DFT (r2SCAN) predicts that SnF3 in Fm-3m has a wavenumber ν̃ of the most intense IR line of 485 1/cm, an IR intensity of the most intense mode of 1138 km/mol, a total IR intensity of 1474 km/mol and a frequency of the highest polar LO mode of 583 1/cm.

r²SCAN+U and HSE06 gives O₈TiV₃ in P1, #1 a wavenumber ν̃ of the most intense IR line of 514 1/cm, an IR intensity of the most intense mode of 2079 km/mol, a total IR intensity of 19218 km/mol and a frequency of the highest polar LO mode of 983 1/cm.

r²SCAN+U and HSE06 gives Ba₃Nb₂NiO₉ in P3̄m1, #164 a wavenumber ν̃ of the most intense IR line of 214 1/cm, an IR intensity of the most intense mode of 5995 km/mol, a total IR intensity of 19052 km/mol and a frequency of the highest polar LO mode of 787 1/cm.

DFT (r2SCAN) predicts that BKS₂ in R3̄c, #167 has a wavenumber ν̃ of the most intense IR line of 881 1/cm, an IR intensity of the most intense mode of 1079 km/mol, a total IR intensity of 1417 km/mol and a frequency of the highest polar LO mode of 930 1/cm.